[r2SCAN] BaYCu2O5 (P4/mmm): density = 6.46 g/cm³, energy above competing phases = 23 meV/atom, cohesive energy = 5.25 eV/atom, states at Fermi level = 0.04 per eV per atom
[r2SCAN] ZnAs₂ (C222₁): density = 4.91 g/cm³, cohesive energy = 2.58 eV/atom; vs experiment: ZnAs2 (orthorhombic): density = 5.08 g/cm³
[r²SCAN+rVV10] Sc₂SnTe₅ (C2/m): density = 5.73 g/cm³, energy above competing phases = 48 meV/atom, cohesive energy = 3.98 eV/atom, states at Fermi level = 0.37 per eV per atom
[r²SCAN+rVV10] a-Sn₀.₇₉Zn₀.₂₁O₁.₇₉ (remark: a learned potential made the glass): density = 6.35 g/cm³
[r2SCAN] amorphous Ta76Ni12Si12 (remark: a learned potential made the glass): density = 14.5 g/cm³
[r²SCAN+rVV10] NdFeTe3 (Pmc21): density = 6.74 g/cm³, energy above competing phases = 110 meV/atom, states at Fermi level = 0.34 per eV per atom
[r2SCAN] Mg₄RhPt₂Au (R-3m) (remark: elastically unstable): density = 10.4 g/cm³
[r²SCAN+rVV10] amorphous Ge19In13Se68 (remark: a learned potential made the glass): density = 4.680 g/cm³, Young's modulus = 20.300 GPa, mean coordination = 2.873, mean bond length = 2.494 Å, formation energy = -0.289 eV/atom
[r²SCAN+rVV10] PbTm2Se4 (Pnma): density = 7.66 g/cm³, energy above competing phases = 8 meV/atom; vs experiment: density = 7.594 g/cm³ (orthorhombic, calculated from X-ray cell)
[r2SCAN] KBeAs (P-6m2): density = 3.001 g/cm³, mean distance to the nearest neighbour = 2.639 Å, lattice constant a = 3.875 Å, lattice constant c = 5.235 Å, mean distance from the K site to its 12 nearest neighbours = 3.443 Å
[r²SCAN+rVV10] a-Si₀.₃₄Se₀.₆₆ (remark: a learned potential made the glass): density = 3.226 g/cm³, Young's modulus = 12.887 GPa, mean coordination = 2.683, mean bond length = 2.293 Å, formation energy = -0.390 eV/atom
[r2SCAN] KCu₆Se₂ (P4/mmm): density = 6.33 g/cm³, energy above competing phases = 37 meV/atom, cohesive energy = 3.58 eV/atom, states at Fermi level = 0.20 per eV per atom
[r2SCAN] amorphous Fe64B22Si14 (remark: a learned potential made the glass): density = 6.757 g/cm³, mean coordination = 11.8, mean bond length = 2.445 Å, formation energy = -0.054 eV/atom
[r2SCAN] HfTa₂W₄ (R-3m): density = 16.91 g/cm³, energy above competing phases = 102 meV/atom, cohesive energy = 7.77 eV/atom, states at Fermi level = 0.42 per eV per atom
[r2SCAN] Hf₂VAu (P4/mmm): density = 13.64 g/cm³, mean distance to the nearest neighbour = 2.851 Å, lattice constant a = 3.291 Å, lattice constant c = 6.796 Å, mean distance from the V site to its 8 nearest neighbours = 2.819 Å
[r2SCAN] HfZrCu (P4/nmm): density = 9.754 g/cm³, mean distance to the nearest neighbour = 2.829 Å, lattice constant a = 3.186 Å, lattice constant c = 11.18 Å, mean distance from the Zr site to its 14 nearest neighbours = 3.159 Å
[r2SCAN] Be₃In₂O₄ (P6₃/mmc): density = 3.88 g/cm³, energy above competing phases = 228 meV/atom, cohesive energy = 5.16 eV/atom
[r2SCAN] Zn4HgO5 (C2/m): density = 8.208 g/cm³, mean distance to the nearest neighbour = 2.117 Å, lattice constant a = 10.15 Å, lattice constant b = 3.030 Å, lattice constant c = 7.971 Å, β of the conventional cell = 116.5 °
[r2SCAN] amorphous Zr67B19La14 (remark: a learned potential made the glass): density = 6.31 g/cm³
[r2SCAN] MgZnSeS (Pna21): density = 3.661 g/cm³, mean distance to the nearest neighbour = 2.396 Å, lattice constant a = 6.984 Å, lattice constant b = 8.024 Å, lattice constant c = 6.499 Å, mean distance from S to its 4 nearest neighbours = 2.395 Å
[r2SCAN] cubic SrF₂ (Fm-3m): density = 4.30 g/cm³, energy above competing phases = -872 meV/atom, cohesive energy = 5.42 eV/atom; vs experiment: density = 4.24 g/cm³ (293 K), cohesive energy = 5.28 eV per atom (heats of formation)
[r²SCAN+D3(BJ)] VHfTaS₆ (R-3), R-3 order with 0% unlike pairs: density = 5.607 g/cm³, mean distance to the nearest neighbour = 2.445 Å, lattice constant a = 5.975 Å, lattice constant c = 34.64 Å
[r2SCAN] Ca₂NiSi₂ (C2/m): density = 3.22 g/cm³, cohesive energy = 4.18 eV/atom, states at Fermi level = 0.522 per eV per atom
[r2SCAN] Gd16Si7O36(AsO4) (P1): density = 6.82 g/cm³